Ti5TaPt6 [Cmmm] by DFT-r2SCAN → cell volume (Z = 2) 370.6 Å³, volume per atom 15.44 Å³
Pb2SeTe [Fd-3m] by DFT-r2SCAN → cell volume 2053 Å³, number of formula units Z 16
Ca2AgSbS4 [Cmmm] by DFT-r2SCAN → cell volume (16 atoms) 357.5 Å³, volume per atom 22.34 Å³
Ni2CuAl [I4/mmm] by r2SCAN+rVV10 → cell volume (8 atoms) 89.21 Å³
AgPtAu2Al4 [P21] by DFT-r2SCAN → cell volume 268.9 Å³, number of atoms in the cell 16
PdCo6AgIn4 [Pmm2] by DFT-PBE → cell volume 206.1 Å³, number of atoms in the cell 12
UCu4Au [F-43m] by DFT-r2SCAN → cell volume (Z = 4) 362.2 Å³
Rb7N12Cl [R-3] by DFT-r2SCAN → cell volume (hexagonal axes) 1236 Å³, number of formula units Z 3, volume per atom 20.60 Å³
palladium(II) oxide chloride (Pd2OCl2) [I41/amd] by DFT-HSE06 → cell volume (Z = 4) 403.8 Å³, volume per atom 20.19 Å³
La6Hf2Sc [Immm] by MS0 → cell volume 544.7 Å³, number of formula units Z 2
WMoS2Te2 [Cm] by PET-OMat-S+D3(BJ) (machine-learned potential) → cell volume (12 atoms) 256.6 Å³
Ti3P [I-4] by DFT-r2SCAN → cell volume (Z = 8) 491.2 Å³, volume per atom 15.35 Å³
In2Al3Sb5 [R3m] by RPBE → cell volume (hexagonal axes) 1006 Å³, number of formula units Z 3
Na7LiO4 [P-43m] by DFT-PBEsol → cell volume (12 atoms) 161.7 Å³
V6MoAl [Pm-3] by DFT-r2SCAN → cell volume 110.3 Å³, number of formula units Z 1
HfW3Se7Te [P3m1] by r2SCAN+D3(BJ) → cell volume (Z = 1) 265.3 Å³